MnP-type PtGe in Pnma | GGA-PBEsol | conventional cell volume 129.4 Å³ | number of formula units Z 4
Ga3Al2N4P in R3m | SevenNet-l3i5 (machine-learned potential) | conventional cell volume (hexagonal axes, 30 atoms) 373.9 Å³
YPSe$_{3}$ in P2$_{1}$/c | r2SCAN+rVV10 | conventional cell volume (20 atoms) 496.6 Å³
ilmenite nickel(II) titanate | r²SCAN (remark: not the ground state) | conventional cell volume (hexagonal axes, Z = 6) 300.1 Å³ | volume per atom 10.00 Å³
K$_{2}$Cu$_{2}$SSe in Amm2 | GGA-PBEsol | conventional cell volume 336.5 Å³ | number of formula units Z 2
LaSc$_{3}$N$_{4}$ in P$\bar{6}$m2 | r²SCAN | conventional cell volume (Z = 1) 126.0 Å³
In$_{3}$GaTeS$_{3}$ in Pm | LDA (remark: doubtful: it relaxed to a cell whose proportions differ from the given one's by over 8%) | conventional cell volume 188.4 Å³ | number of formula units Z 1 | volume per atom 23.55 Å³
ZrSnTe4 in P-3m1 | r2SCAN+D3(BJ) | conventional cell volume (6 atoms) 191.2 Å³
BaAu$_{5}$ in P6/mmm | GGA-PBEsol (remark: doubtful: the k-mesh, or the interpolation on it, may be too coarse) | conventional cell volume 128.2 Å³ | number of atoms in the cell 6 | volume per atom 21.37 Å³
Ba$_{2}$CaScSb$_{2}$ in P$\bar{4}$m2 | r²SCAN | conventional cell volume 211.1 Å³ | number of formula units Z 1
LaRu$_{2}$B$_{6}$ in Immm | r²SCAN | conventional cell volume 185.8 Å³ | number of atoms in the cell 18
rhombohedral NdH2Br in R-3m | r2SCAN+rVV10 | conventional cell volume (hexagonal axes, Z = 6) 416.2 Å³